First-principles data

Within HSE06@PBE, Ba2 Ca1 O9 Zr3 (#38) is found to have a calculated band gap of 5.16 eV.
Within HSE, Cu1 Nb1 Se4 Tl2 (#5) is found to have a calculated band gap of 1.89 eV.
Within PBE+D3, wurtzite cadmium monosulfide is found to have a calculated band gap of 1.11 eV. Measurements on it find a band gap of 2.45 eV (298 K).
Within HSE06@PBE, MgZnSe2 (P-4m2) is found to have a calculated band gap of 2.82 eV.